First-principles data

Q: What does DFT (PBEsol) give for Sn6SiO8 (F-43m)?
A: The E_form is -1.61 eV per atom.

Task: estimate the rVV10 result for the Mo-Mn-Co-Zn compound MoMnCoZn (F-43m, #216) (remark: doubtful: it includes the strain energy of another functional's geometry).
Answer: E_form 0.09 eV per atom

Task: estimate the r²SCAN with spin–orbit coupling result for holes in calcium cadmium antimonide CaCd2Sb2 (P-3m1, #164) (remark: The undoped crystal's own electrons and holes change the coefficient by 10 μV/K or more up to 10¹⁸ per cm³ at 600 K and up to 10¹⁹ at 900 K, and the second set's often at heavier doping and lower temperature too. Those values, of which some even have their sign reversed, hang on the gap, and on giving electrons and holes the same relaxation time. r2SCAN usually makes a gap too narrow. HSE06 gives these bands a gap of 0.56 eV).
Answer: S at carrier concentration 1e+18 cm⁻³ and T = 900 K -91 uV/K, S at carrier concentration 1e+19 cm⁻³ and T = 900 K 180 uV/K and S at carrier concentration 1e+20 cm⁻³ and T = 900 K 182 uV/K

Q: What does r²SCAN+rVV10 with HSE06 band edges give for an indium interstitial (In_{i}) in orthorhombic LiInSe2?
A: The E(+1/-1) - E_VBM is 2.35 eV and the E_CBM - E(+1/-1) is 0.31 eV.